Calculated properties

| Crystal | Symmetry | Theory | Remark | Result | experiment |
|---|---|---|---|---|---|
| Zr₅₀Nb₂₉Ta₂₁ glass | - | DFT-r2SCAN | a learned potential made the glass | density (d) 8.822 g/cc; CN_avg 12.624; mean bond length ⟨d⟩ 3.113 Å; E_form 0.175 eV atom⁻¹ | - |
| BaAl2TeO6 | P4mm | DFT-r2SCAN | - | theoretical density 6.03 g/cc; formation energy ΔEcp relative to the most competing phases 188 meV atom⁻¹; cohesive energy (E_coh) 5.37 eV atom⁻¹ | - |
| S₂Si | #14 | r2SCAN+rVV10 | - | theoretical density 2.24 g/cc; formation energy ΔEcp relative to the most competing phases -461 meV atom⁻¹; cohesive energy (E_coh) 4.40 eV atom⁻¹ | S2Si (Ibam): density = 2020 kg/m³, or 2.02 g/cm³ (298 K), cohesive energy = 4.21 eV per atom (heats of formation) |
| Co₂MgSi | #225 | DFT-r2SCAN | - | theoretical density 6.322 g/cc; mean nearest-neighbour (NN) spacing 2.440 Å; unit-cell parameter a 5.635 Å; average distance from the Si site to its 8 nearest neighbors 2.440 Å | - |
| Al₂FeTa | #12 | DFT-r2SCAN | - | theoretical density 8.42 g/cc; formation energy ΔEcp relative to the most competing phases 66 meV atom⁻¹; cohesive energy (E_coh) 5.23 eV atom⁻¹; DOS at EF 0.19 per eV per atom | - |
| CMg₂ | #225 | DFT-r2SCAN | - | theoretical density 2.53 g/cc; formation energy ΔEcp relative to the most competing phases 161 meV atom⁻¹; cohesive energy (E_coh) 3.52 eV atom⁻¹ | density = 2.503 g/cm³ (cubic) |
| Ge₂₇Sb₃₃S₄₀ glass | - | r2SCAN+rVV10 | a learned potential made the glass | density (d) 4.386 g/cc; elastic modulus 27.477 GPa; CN_avg 2.897; mean bond length ⟨d⟩ 2.517 Å; E_form -0.089 eV atom⁻¹ | - |
| C₄NbTaV₂ | #47 | DFT-r2SCAN | - | theoretical density 8.622 g/cc; mean nearest-neighbour (NN) spacing 2.158 Å; unit-cell parameter a 3.072 Å; lattice constant b 4.322 Å; c-axis lattice parameter 6.146 Å; average distance from the V site to its 6 nearest neighbors 2.169 Å | - |